First-principles data

amorphous InGaZnO4, Sn on In's site, mean over sites by DFT-r2SCAN (remark: the same calculation in HSE06 failed its lab check; a learned potential made the glass) -> charge-state transition level (+/−) referenced to the VBM 2.17 eV
ZnCdTe2 (Cm, no. 8), point defect Al_Zn, on the 2a site, fractional coordinates 0.75, 0, 0.42 by r²SCAN+rVV10 with HSE06 band edges -> charge-state transition level (+/0) referenced to the VBM 1.82 eV, donor ionization energy (+/0) 0.02 eV